Simulation summary

r2SCAN+rVV10 predicts that rhombohedral Cs3Sb7 (cesium antimonide) (R3m) has a magnetic moment of 0.00 μB/formula unit.

PBE gives triclinic Fe1 P4 Si4 (P1) a magnetic moment of 0.00 μB/formula unit.

BEEF-vdW gives hexagonal W2MoCrN4 (tungsten molybdenum chromium nitride) (P-62m) (remark: another spin order may be lower) a magnetic moment of 1.0 μB/formula unit.

r2SCAN predicts that tetragonal C1 Ca1 Mn2 Si2 (P4/mmm) has a magnetic moment of 0.00 μB/formula unit.

r2SCAN gives cubic AlVO3 (aluminum vanadium oxide) (Pm-3m) (remark: another spin order may be lower) a magnetic moment of 2.0 μB/formula unit.

r2SCAN predicts that monoclinic gold(III) phosphate (AuPO4) (C2/c) has a magnetic moment of 0.00 μB/formula unit.

r2SCAN+rVV10 gives Rb3AlP2 (Ibam) a magnetic moment of 0.00 μB/formula unit.

r2SCAN predicts that tetragonal intermetallic Rh3Co5 (I-4m2) (remark: another spin order may be lower) has a magnetic moment of 12.85 μB/formula unit.